DD-RSH-CAM gives a V<sub>O</sub> center in ringwoodite (magnesium orthosilicate) a (2+/+) double donor level above the valence band of 4.65 eV, a (2+/+) double donor level below the conduction band of 4.54 eV, a (+/0) donor level above the valence band of 5.05 eV, a (+/0) donor level below the conduction band of 4.14 eV, a (0/-) acceptor level above the valence band of 8.20 eV and a (0/-) acceptor level below the conduction band of 0.98 eV. SevenNet-0 (machine-learned potential) predicts that AgO<sub>3</sub>Te (P2<sub>1</sub>/m) has a formation energy of -0.76 eV atom⁻¹.